We ran RPBE on InAl2As3 (space group P3m1) and found that its cell volume is 156.4 Å³ and its number of formula units Z is 1.
We ran PET-OMat-S (machine-learned potential) on ilmenite CdSnO3 (space group R-3) and found that its cell volume (hexagonal axes) is 408.5 Å³ and its number of atoms in the cell is 30.